Ce4O4Se3 (C2/m, #12)
functional: r2SCAN
E_above_hull: 57 meV atom⁻¹
cohesive energy: 6.22 eV/atom
electronic DOS g(EF): 0.74 per eV per atom
Sommerfeld constant without mass enhancement: 19.2 mJ/(mol K²)
density ρ: 6.48 g/cm3
expt.: Ce4O4Se3 (Amm2): density = 6.29 g/cm³ (directly measured density)

Ca2Mg3Y (P4/mmm, #123)
functional: r2SCAN
E_above_hull: 15 meV atom⁻¹
cohesive energy: 2.32 eV/atom
electronic DOS g(EF): 0.76 per eV per atom
Sommerfeld constant without mass enhancement: 10.80 mJ/(mol K²)
density ρ: 2.23 g/cm3

Al6Ge2Pt (P-62m, #189)
functional: r2SCAN
E_above_hull: 98 meV atom⁻¹
cohesive energy: 4.13 eV/atom
electronic DOS g(EF): 0.30 per eV per atom
Sommerfeld constant without mass enhancement: 6.48 mJ/(mol K²)
density ρ: 5.53 g/cm3
DFT+SOC formation energy: -0.238 eV/atom

As5Ba2Pd3 (Ibam, #72)
functional: r2SCAN
E_above_hull: 89 meV atom⁻¹
cohesive energy: 3.81 eV/atom
electronic DOS g(EF): 0.46 per eV per atom
Sommerfeld constant without mass enhancement: 10.8 mJ/(mol K²)
density ρ: 7.40 g/cm3

In3La2Sn3 (Pmmm, #47)
functional: r2SCAN
E_above_hull: 0.0 meV atom⁻¹
cohesive energy: 3.70 eV/atom
electronic DOS g(EF): 0.49 per eV per atom
Sommerfeld constant without mass enhancement: 9.36 mJ/(mol K²)
density ρ: 7.42 g/cm3
DFT+SOC formation energy: -0.601 eV/atom

Ag6InSn (P-6m2, #187)
functional: r2SCAN
E_above_hull: 18 meV atom⁻¹
cohesive energy: 2.87 eV/atom
electronic DOS g(EF): 0.28 per eV per atom
Sommerfeld constant without mass enhancement: 5.28 mJ/(mol K²)
density ρ: 9.83 g/cm3
DFT+SOC formation energy: -0.012 eV/atom

As2La2O2PdRh (P-4m2, #115)
functional: r2SCAN
E_above_hull: 16 meV atom⁻¹
cohesive energy: 5.70 eV/atom
electronic DOS g(EF): 0.40 per eV per atom
Sommerfeld constant without mass enhancement: 7.52 mJ/(mol K²)
density ρ: 7.48 g/cm3

BiInMg (Pnma, #62)
functional: r2SCAN+rVV10
E_above_hull: 59 meV atom⁻¹
cohesive energy: 2.46 eV/atom
electronic DOS g(EF): 0.19 per eV per atom
Sommerfeld constant without mass enhancement: 1.32 mJ/(mol K²)
density ρ: 6.87 g/cm3
DFT+SOC formation energy: -0.098 eV/atom

CaY3Ru (C2/m)
functional: r2SCAN
E_above_hull: 78 meV atom⁻¹
cohesive energy: 4.31 eV/atom
electronic DOS g(EF): 0.72 per eV per atom
Sommerfeld constant without mass enhancement: 8.45 mJ/(mol K²)
density ρ: 4.46 g/cm3

Au8Ga2Sc (P-1, #2)
functional: r2SCAN
E_above_hull: 58 meV atom⁻¹
cohesive energy: 3.66 eV/atom
electronic DOS g(EF): 0.29 per eV per atom
Sommerfeld constant without mass enhancement: 7.5 mJ/(mol K²)
density ρ: 15.27 g/cm3
DFT+SOC formation energy: -0.301 eV/atom

Tl3InSn3S8 (R-3m)
functional: r2SCAN+rVV10
E_above_hull: 49 meV atom⁻¹
cohesive energy: 3.50 eV/atom
electronic DOS g(EF): 0.52 per eV per atom
Sommerfeld constant without mass enhancement: 18.3 mJ/(mol K²)
density ρ: 5.92 g/cm3
DFT+SOC formation energy: -0.494 eV/atom

Y2Pt3AuAl4 (P-4m2)
functional: r2SCAN
E_above_hull: 37 meV atom⁻¹
cohesive energy: 5.40 eV/atom
electronic DOS g(EF): 0.55 per eV per atom
Sommerfeld constant without mass enhancement: 13.0 mJ/(mol K²)
density ρ: 9.53 g/cm3
DFT+SOC formation energy: -1.092 eV/atom

MoPt12Zn3 (P4/mmm, #123)
functional: r2SCAN
E_above_hull: 3 meV atom⁻¹
cohesive energy: 5.26 eV/atom
electronic DOS g(EF): 0.81 per eV per atom
Sommerfeld constant without mass enhancement: 30.4 mJ/(mol K²)
density ρ: 18.36 g/cm3
DFT+SOC formation energy: -0.344 eV/atom

Pd7InSi2 (I4/mmm)
functional: r2SCAN
E_above_hull: 1 meV atom⁻¹
cohesive energy: 4.68 eV/atom
electronic DOS g(EF): 0.29 per eV per atom
Sommerfeld constant without mass enhancement: 6.8 mJ/(mol K²)
density ρ: 9.79 g/cm3

Ge6Lu4Ru7 (Im-3m, #229)
functional: r2SCAN
E_above_hull: 3 meV atom⁻¹
cohesive energy: 5.63 eV/atom
electronic DOS g(EF): 0.67 per eV per atom
Sommerfeld constant without mass enhancement: 26.7 mJ/(mol K²)
density ρ: 10.95 g/cm3

CaInN (P4/nmm, #129)
functional: r2SCAN
E_above_hull: 63 meV atom⁻¹
cohesive energy: 3.78 eV/atom
electronic DOS g(EF): 0.12 per eV per atom
Sommerfeld constant without mass enhancement: 0.84 mJ/(mol K²)
density ρ: 5.12 g/cm3

CeLi2PaSe4 (P2/m, #10)
functional: r2SCAN
E_above_hull: 40 meV atom⁻¹
cohesive energy: 4.64 eV/atom
electronic DOS g(EF): 0.26 per eV per atom
Sommerfeld constant without mass enhancement: 4.88 mJ/(mol K²)
density ρ: 5.91 g/cm3
DFT+SOC formation energy: -1.688 eV/atom

La2Rh2Sn (Immm, #71)
functional: r2SCAN
E_above_hull: 36 meV atom⁻¹
cohesive energy: 5.25 eV/atom
electronic DOS g(EF): 0.82 per eV per atom
Sommerfeld constant without mass enhancement: 9.65 mJ/(mol K²)
density ρ: 8.52 g/cm3
DFT+SOC formation energy: -0.850 eV/atom

EuSe3Y2 (P-3m1, #164)
functional: r2SCAN+rVV10
E_above_hull: 0.0 meV atom⁻¹
cohesive energy: 5.36 eV/atom
electronic DOS g(EF): 0.38 per eV per atom
Sommerfeld constant without mass enhancement: 5.40 mJ/(mol K²)
density ρ: 6.31 g/cm3

Bi3Sr2 (Immm, #71)
functional: r2SCAN+rVV10
E_above_hull: 9 meV atom⁻¹
cohesive energy: 3.15 eV/atom
electronic DOS g(EF): 0.47 per eV per atom
Sommerfeld constant without mass enhancement: 5.50 mJ/(mol K²)
density ρ: 7.60 g/cm3
DFT+SOC formation energy: -0.833 eV/atom

Cr3GaSe8V (R3m, #160)
functional: r2SCAN
E_above_hull: 10 meV atom⁻¹
cohesive energy: 3.76 eV/atom
electronic DOS g(EF): 0.32 per eV per atom
Sommerfeld constant without mass enhancement: 9.9 mJ/(mol K²)
density ρ: 5.39 g/cm3

NaBeTiTe3 (P21/m)
functional: r2SCAN+rVV10
E_above_hull: 55 meV atom⁻¹
cohesive energy: 3.66 eV/atom
electronic DOS g(EF): 0.15 per eV per atom
Sommerfeld constant without mass enhancement: 2.04 mJ/(mol K²)
density ρ: 4.89 g/cm3
DFT+SOC formation energy: -0.743 eV/atom

AgCu2Mg6 (Immm, #71)
functional: r2SCAN
E_above_hull: 25 meV atom⁻¹
cohesive energy: 2.42 eV/atom
electronic DOS g(EF): 0.28 per eV per atom
Sommerfeld constant without mass enhancement: 5.94 mJ/(mol K²)
density ρ: 3.77 g/cm3

GaRhY2 (P4/mmm, #123)
functional: r2SCAN
E_above_hull: 61 meV atom⁻¹
cohesive energy: 4.89 eV/atom
electronic DOS g(EF): 0.55 per eV per atom
Sommerfeld constant without mass enhancement: 5.24 mJ/(mol K²)
density ρ: 6.79 g/cm3

CoVZr (Amm2, #38)
functional: r2SCAN
E_above_hull: 61 meV atom⁻¹
cohesive energy: 5.18 eV/atom
electronic DOS g(EF): 0.79 per eV per atom
Sommerfeld constant without mass enhancement: 5.58 mJ/(mol K²)
density ρ: 7.43 g/cm3

Cu7In3Y2 (P2/m, #10)
functional: r2SCAN
E_above_hull: 68 meV atom⁻¹
cohesive energy: 3.81 eV/atom
electronic DOS g(EF): 0.43 per eV per atom
Sommerfeld constant without mass enhancement: 12.1 mJ/(mol K²)
density ρ: 7.78 g/cm3

IrLa2Te (R3m, #160)
functional: r2SCAN+rVV10
E_above_hull: 72 meV atom⁻¹
cohesive energy: 5.88 eV/atom
electronic DOS g(EF): 0.80 per eV per atom
Sommerfeld constant without mass enhancement: 7.56 mJ/(mol K²)
density ρ: 8.22 g/cm3
DFT+SOC formation energy: -1.209 eV/atom

Ca2Ni9Ga (Cmmm)
functional: r2SCAN
E_above_hull: 7 meV atom⁻¹
cohesive energy: 4.25 eV/atom
electronic DOS g(EF): 0.73 per eV per atom
Sommerfeld constant without mass enhancement: 20.6 mJ/(mol K²)
density ρ: 6.88 g/cm3

GaNi2Tm6 (Immm, #71)
functional: r2SCAN
E_above_hull: 0.0 meV atom⁻¹
electronic DOS g(EF): 0.74 per eV per atom
Sommerfeld constant without mass enhancement: 15.75 mJ/(mol K²)
density ρ: 9.62 g/cm3

Ca5Ga (P4/mmm, #123)
functional: r2SCAN
E_above_hull: 50 meV atom⁻¹
cohesive energy: 2.37 eV/atom
electronic DOS g(EF): 0.84 per eV per atom
Sommerfeld constant without mass enhancement: 11.82 mJ/(mol K²)
density ρ: 2.05 g/cm3

Ca9In4 (I4/m, #87)
functional: r2SCAN
E_above_hull: 21 meV atom⁻¹
cohesive energy: 2.61 eV/atom
electronic DOS g(EF): 0.80 per eV per atom
Sommerfeld constant without mass enhancement: 24.4 mJ/(mol K²)
density ρ: 3.17 g/cm3

As3IrNi4Y2 (P-4m2, #115)
functional: r2SCAN
E_above_hull: 113 meV atom⁻¹
cohesive energy: 4.97 eV/atom
electronic DOS g(EF): 0.77 per eV per atom
Sommerfeld constant without mass enhancement: 18.2 mJ/(mol K²)
density ρ: 8.79 g/cm3
DFT+SOC formation energy: -0.715 eV/atom